Calculated properties

DFT-r2SCAN gives SrYO(BO3) (Pnma) (temperature: 300 K) a median mean free path of heat carriers of 19 nm, a median phonon group velocity (heat-carrying modes) of 2.6 km/s and a κ-weighted median phonon relaxation time of 6.2 ps.